First-principles data

The (11-20) surface of BaAuZnIn in R3m (11.4 Å film) was studied in optPBE-vdW (remark: doubtful: it includes the strain energy of another functional's geometry), where its surface energy equals 0.61 J/m2.

ordered Ga₀.₅Al₀.₅N in R3m, rhombohedral (at 2 gigapascals) was studied in r2SCAN, where its lattice constant a equals 3.127 Å, its lattice constant c equals 15.32 Å, its density equals 4.787 g/cm³, its mean distance to the nearest neighbour equals 1.896 Å, its shortest distance from Al to its first shell of neighbours equals 1.877 Å and its longest distance from Al to its first shell of neighbours equals 1.900 Å.

Within r2SCAN+D3(BJ), Ga2In2Te5Se in Cm (remark: doubtful) is found to have a hole mass (harmonic mean over directions) of 0.602 m_e.

Within r2SCAN+rVV10, AgIn₅S₈ in P4̄2m, tetragonal (T/K = 600) is found to have a median speed (heat carriers along the best direction) of 1.2 km/s and a median lifetime (heat carriers along the best direction) of 3.9 ps.

Ti₂MnCdC in P4/mmm, tetragonal was studied in PBEsol, where its energy of formation equals -0.34 eV/atom.

The dilute limit of Ba doping in beta-CoGa was studied in r2SCAN (remark: it replaces Ga), where its heat of solution at saturation equals 6.77 eV and its change of volume equals 19.6 Å³ per solute atom.

Within r2SCAN, In(NO3)3 in Cc is found to have an electron density of states mass of 12 m_e, an effective density of conduction states at 300 K of 1e+21 per cm³, a distance to the next conduction band of 0.00 eV, a hole mass of 8.8 m_e, a hole density of states mass of 12 m_e and an effective density of valence states at 300 K of 1.1e+21 per cm³.

MgZnTi₂O₆ in R3, rhombohedral was studied in r2SCAN with spin–orbit coupling, where its valence spin splitting equals 7 meV and its conduction spin splitting equals 4 meV.